DFT results

MnRh5Se8 in F-43m
functional: DFT-r2SCAN
effective density of valence states at 300 K: 1.1e+20 per cm³
distance to the next valence band of its spin: 0.00 eV
distance to the valence top of the other spin: 0.03 eV

mercury(II) tungstate in C2/c
functional: DFT-r2SCAN
isochoric specific heat at 298 K: 0.254 J/(g K)

Ba3CaRu4O12 in Amm2
functional: DFT-PBEsol
volume: 12.3 Å³/atom

Ca5Al6V4O24 in I4_122, ion: Cu, by: interstitial, directions: 1
functional: HSE06 (on a learned potential's structures, which DFT didn't relax again where its forces were small, with any size correction from that potential's own relaxations, and in HSE06's lattice)
migration barrier for interstitial Cu along the easiest path, by HSE06: 2.96 eV

Li3Co3Ge6O16 in P2_1
functional: r2SCAN+U
density: 5.24 g/cm³
energy above competing phases: 48 meV/atom

La2IrGa2 in C2/m
functional: DFT-r2SCAN
states at Fermi level with spin-orbit coupling: 0.79 per eV per atom

HfZrPd4Al2 in P-6m2
functional: DFT-r2SCAN
elastic constant (C11): 243 GPa
elastic constant (C12): 133 GPa
elastic constant (C13): 112 GPa
elastic constant (C33): 260 GPa
elastic constant (C44): 45.7 GPa

strontium closo-dodecaborate in P31c, temperature: 600 K
functional: DFT-r2SCAN
isochoric heat capacity: 2.77 MJ/(m³ K)

EuAl2Cl8 in P2/c
functional: r2SCAN+rVV10
mean Bader basin volume (Eu): 20.2 Å³
mean Bader basin volume (Al): 4.5 Å³
mean Bader basin volume (Cl): 32.7 Å³

Ir6Zn5Sn in Immm
functional: DFT-r2SCAN
states at the Fermi level per eV per atom of its element (Ir 5d): 0.40
states at the Fermi level per eV per atom of its element (Zn 3d): 0.020
states at the Fermi level per eV per atom of its element (Sn 5s): 0.026
states at the Fermi level per eV per atom of its element (Sn 5p): 0.14

RbTlGeSe2S in C2/m
functional: r2SCAN+rVV10 shifted to the HSE06 gap
calculated onset above band gap: 0.38 eV
onset of direct absorption at 10 per μm: 2.80 eV
direct absorption at 589 nm: 0.00 per μm
efficiency of an ideal solar cell 0.5 μm thick by direct absorption: 8.7 %

La2AsTe in P4/mmm, (110) surface, 12.5 Å film
functional: DFT-r2SCAN
calculated band gap: 0.00 eV

PbCdO3 in Pnma, p-type carriers
functional: r2SCAN + spin-orbit coupling
remark: The undoped crystal's own electrons and holes change the coefficient by 10 μV/K or more up to 10¹⁹ per cm³ at 300 K, up to 10²⁰ at 600 K and up to 10²¹ at 900 K, and the second set's often at heavier doping and lower temperature too. Those values, of which some even have their sign reversed, hang on the gap, and on giving electrons and holes the same relaxation time. r2SCAN usually makes a gap too narrow
Seebeck coefficient at 600 K (doping 1e+18 per cm³): -129 μV/K
Seebeck coefficient at 600 K (doping 1e+19 per cm³): -129 μV/K
Seebeck coefficient at 600 K (doping 1e+21 per cm³): 262 μV/K

Ge3WN6 in P-6m2
functional: DFT-r2SCAN
volume: 12.5 Å³/atom

Y4IrZn3 in P4/mmm
functional: DFT-r2SCAN
elastic constant (C11): 119 GPa
elastic constant (C12): 64.1 GPa
elastic constant (C13): 57.7 GPa
elastic constant (C33): 105 GPa
elastic constant (C44): 49.7 GPa
elastic constant (C66): 49.5 GPa

CaCu2SiS4 in I-42m
functional: r2SCAN+D3(BJ)
static permittivity: 10.1

sperrylite (platinum diarsenide), V_Pt, under the most favorable growth conditions for the defect
functional: r2SCAN with HSE06 band edges
remark: further charges may be stable
formation energy with Fermi level in mid gap: 3.86 eV

2H-barium manganese trioxide in P6_3/mmc
functional: r2SCAN+U
nearest neighbours (Mn–O): 1.90 Å
nearest neighbours (Ba–O): 2.86 Å

YHfP2 in R-3m
functional: DFT-r2SCAN
colour CIELAB (L*): 63
colour CIELAB (a*): 0.00
colour CIELAB (b*): -8
colour CIELAB (C*): 8

Hf2N in Pnnm
functional: DFT-r2SCAN
volume: 15.3 Å³/atom

Cu2InBSe4 in I-4, interstitial H
functional: r2SCAN with HSE06 band edges
transition level above valence band (+1/-1): 0.66 eV
transition level below conduction band (+1/-1): 1.06 eV

V2MnRu2Ir in I4/mmm
functional: DFT-r2SCAN
remark: not the ground state
volume: 13.7 Å³/atom

V2Pd5Pt4 in P2/m
functional: DFT-r2SCAN
largest spin moment within a sphere: 0.89 μB

Ti6CN2O3 in C2/m
functional: r2SCAN+D3(BJ)-ATM
energy of formation: -2.27 eV/atom